Calculated properties

Crystal  Symmetry  Case  Theory  Remark  Result
orthorhombic barium titanium sulfide (Ba2TiS4)  Pnma  (100) facet, outermost layer Ba, subsurface 2 S, S, Ti and BaS  r2SCAN+rVV10  -  surface energy 0.71 J m⁻²
SiO2/Si(001):F_i, graded interface  -  1.69×10¹⁴ per cm²  HSE06  another sort of site lies lower; a nearly equal site gives another shift; an idealized interface; this method failed its lab check  segregation energy relative to bulk silicon -1.43 eV; electron potential energy step due to the dopant, SiO2 side minus Si side 0.13 eV
MgI2/SiH van der Waals heterostructure  -  -  r2SCAN+rVV10 with HSE06 band edges  -  conduction band lineup (top layer measured from the bottom layer) 0.156 eV
MgMoO4  I41/amd  electrons  HSE06 with spin–orbit coupling  -  Seebeck coefficient S at T = 300 K and doping concentration 1e+18 cm⁻³ -554 μV K⁻¹; Seebeck coefficient S at T = 300 K and doping concentration 1e+19 cm⁻³ -358 μV K⁻¹; Seebeck coefficient S at T = 300 K and doping concentration 1e+20 cm⁻³ -174 μV K⁻¹; Seebeck coefficient S at T = 300 K and doping concentration 1e+21 cm⁻³ -78 μV K⁻¹